First-principles data

| crystal | symmetry | functional | permittivity at 633 nm (ε1) | permittivity at 633 nm (ε2) |
|---|---|---|---|---|
| Ca2MgZn3 | R-3m | r2SCAN meta-GGA | -17 | 10 |
| Hf3NiPt2GaAl2 | No. 38 | r2SCAN meta-GGA | 6.5 | 27 |
| Sc6Sn2P | No. 189 | r2SCAN meta-GGA | 2.5 | 17 |
| MnPd2Zn | No. 139 | r2SCAN meta-GGA | -4.4 | 28 |
| Nb6Ru5Cu | No. 71 | r2SCAN meta-GGA | 2.2 | 31 |
| YNbGa | No. 129 | r2SCAN meta-GGA | -0.44 | 18 |
| VNiPt | No. 44 | r2SCAN meta-GGA | 9.0 | 41 |
| La6GeSe2S3 | No. 12 | r2SCAN+rVV10 | 0.73 | 5.6 |
| Ti2PdGe2 | C2/m | r2SCAN meta-GGA | 1.1 | 19 |
| BaSrPdAu | No. 216 | r2SCAN meta-GGA | 2.9 | 18 |
| La2CuN | No. 63 | r2SCAN meta-GGA | -3.0 | 9.0 |
| Sc6P3TeS2 | No. 12 | r2SCAN meta-GGA | 5.6 | 5.7 |
| AuRhTe4 | No. 10 | r2SCAN+rVV10 | 8.6 | 26 |
| La2NiSi3 | Fmmm | r2SCAN meta-GGA | 5.9 | 18 |
| CaLaPdZn | F-43m | r2SCAN meta-GGA | 4.2 | 12 |
| In6GaSn5 | No. 71 | r2SCAN meta-GGA | -38 | 23 |